Simulation summary

We ran PBEsol on InGaPSb (space group #156) and found that its unit cell volume is 107.6 Å³ and its number of atoms in the cell is 4.
We ran r²SCAN+D3(BJ)-ATM on InAl6P7 (space group #44) and found that its unit cell volume (28 atoms) is 587.9 Å³ and its volume per atom is 21.00 Å³.